Calculated properties

Calculations on Ho$_{3}$PS$_{2}$ (space group Immm) with DFT-r2SCAN yield a formation energy per atom of -2.20 eV per atom.

With r2SCAN+rVV10, we obtain for Rb₄LiPa₃Te₈ (space group R3̄m, no. 166) a formation energy per atom of -1.19 eV per atom.

With r2SCAN+rVV10, we obtain for Sn$_{3}$CaS$_{4}$ (space group Pm) a formation energy per atom of -0.96 eV per atom.

Calculations on TlAtBr$_{2}$ (space group R$\bar{3}$m) with r2SCAN+rVV10 yield a formation energy per atom of -0.46 eV per atom.

With DFT-PBEsol, we obtain for Hf4ZnC2S (space group P-6m2) a formation energy per atom of -1.01 eV per atom.

With MACE-MPA-0 (machine-learned potential), we obtain for AlGa$_{2}$AuSb$_{4}$ (space group C2/m) a formation energy per atom of 0.03 eV per atom.

With r2SCAN+rVV10, we obtain for MoV$_{4}$Se$_{9}$S (space group R3m) a formation energy per atom of -0.85 eV per atom.

With r2SCAN+U+rVV10, we obtain for C6H10CoN2O8 (space group C2/c) a formation energy per atom of -0.78 eV per atom.

Calculations on ZnLi$_{2}$GeS$_{2}$Se$_{2}$ (space group Fmm2) with DFT-PBEsol yield a formation energy per atom of -0.81 eV per atom.

Calculations on Cd6S3SeTe2 (space group C2/m) with DFT-r2SCAN yield a formation energy per atom of -0.57 eV per atom.

Calculations on SnC$_{2}$H$_{6}$F$_{2}$ (space group P2$_{1}$/c) with r2SCAN+rVV10 yield a formation energy per atom of -0.76 eV per atom.

Calculations on B19 RhMo with LAK yield a formation energy per atom of -0.13 eV per atom.

Calculations on MgNaB$_{4}$ (space group P6/mmm) with DFT-r2SCAN yield a formation energy per atom of 0.02 eV per atom.

With DFT-HSE06, we obtain for Au2In (space group Fd-3m) a formation energy per atom of -0.06 eV per atom.

Calculations on a disordered solid solution of Mn$_{0.25}$Zn$_{0.75}$V$_{2}$O$_{4}$ (space group I4$_{1}$/a) with r2SCAN+U yield a formation energy per atom of -2.36 eV per atom.

With DFT-r2SCAN, we obtain for Zr$_{4}$HfN$_{5}$ (space group I4/m) a formation energy per atom of -1.93 eV per atom.